Task: estimate the r²SCAN + spin-orbit coupling result for Ba2PtSe [P4/mmm, no. 123].
Answer: band gap Eg including spin-orbit coupling (r2SCAN) 1.35 eV

Task: estimate the r²SCAN + spin-orbit coupling result for Sr3Ce2HfN6 [C2/m].
Answer: band gap Eg including spin-orbit coupling (r2SCAN) 1.24 eV